DFT results

GaCuZr₄ in I422 was studied in SG4, where its unit cell volume (Z = 2) equals 229.1 Å³ and its volume per atom equals 19.10 Å³. Hg₃GeO₄ in P1 was studied in r2SCAN meta-GGA, where its cell volume V (8 atoms) equals 147.0 Å³.